Computed values

Zn2SSe in F-43m was studied in optB88-vdW, where its conventional cell volume (64 atoms) equals 1379 Å³. CdHgZn₃S₃Te₂ in Cm, No. 8 was studied in MACE-MPA-0+D3(BJ) (machine-learned potential), where its conventional cell volume equals 495.9 Å³ and its number of atoms in the cell equals 20. Within r2SCAN meta-GGA, Cu₂CdSiSe₂Te₂ in Fmm2, No. 42 is found to have a conventional cell volume (Z = 4) of 804.3 Å³. Within r²SCAN+D3(BJ), NaScO2 in R-3m is found to have a conventional cell volume (hexagonal axes) of 167.6 Å³, a number of atoms in the cell of 12 and a volume per atom of 13.97 Å³. Within rMS-RPBEl, PdNi2In in I-4m2 is found to have a conventional cell volume (8 atoms) of 111.0 Å³. Mg₃Y₃CuSi₂ in P6̄2m, No. 189 was studied in r²SCAN-L, where its conventional cell volume equals 188.1 Å³ and its number of formula units Z equals 1. YInN₂ in R3̄m, No. 166 was studied in LAK, where its conventional cell volume (hexagonal axes, 12 atoms) equals 167.8 Å³. ScMoO₂ in P1̄, No. 2 was studied in r2SCAN meta-GGA, where its conventional cell volume equals 886.3 Å³ and its number of formula units Z equals 18. Ti4Ni2P3 in Amm2 was studied in r2SCAN meta-GGA, where its conventional cell volume (Z = 2) equals 235.4 Å³. Within HSE06+D3, Bi3SbSeTe5 in R3m is found to have a conventional cell volume (hexagonal axes, 30 atoms) of 988.0 Å³. Within r²SCAN+U, Na6FeCl8 in Fm-3m is found to have a conventional cell volume (60 atoms) of 1384 Å³ and a volume per atom of 23.06 Å³. KInO₂ in P6₃/mmc, No. 194 was studied in DFT-LDA, where its conventional cell volume (8 atoms) equals 110.0 Å³.